compound  symmetry  method  net magnetic moment [μB/atom]
lanthanum tungsten nitride La₂WN₃  C2/m  DFT-r2SCAN  0.00
Ti3CrSe8  P-3m1  r²SCAN+rVV10  0.23